compound; space group; system; method; unit-cell parameter a [Å]; mean distance between the dopant and its 8 nearest neighbours [Å]; relative variation of the volume per atom [%]
B2 cobalt monoaluminide; Pm-3m, no. 221; Ir_Al, 1-in-16 replacement; r2SCAN; 2.833; 2.493; 1.064